| compound | space group | method | result |
|---|---|---|---|
| BaHg2Te3 | P-62m | r²SCAN+rVV10 | conventional cell volume (6 atoms) 270.2 Å³; volume per atom 45.04 Å³ |
| monoclinic Ge4Pb3Sn5 | Cm | HSEsol | unit-cell volume (Z = 2) 748.4 Å³ |
| 6H-B phase of Ba3NiO9Sb2 | - | DFT (PBEsol) | volume of the conventional unit cell 412.8 Å³; number of atoms in the cell 30 |
| SeO3 | Pnma | MACE-MPA-0+D3(BJ) (machine-learned potential) | cell volume V 166.8 Å³; number of atoms in the cell 16 |